First-principles data

crystal & space group & functional & energy offset ΔE to the next same-spin valence band [eV] \\
\hline
AgTiTeO6 & C2/c & DFT-r2SCAN & 0.00 \\
GdFe3(BO3)4 & #152 & r²SCAN+U & 0.00 \\
Bi2CuO4 & #130 & DFT-r2SCAN & 0.10 \\
KPbNiF6 & P312 & r²SCAN+U & 1.24 \\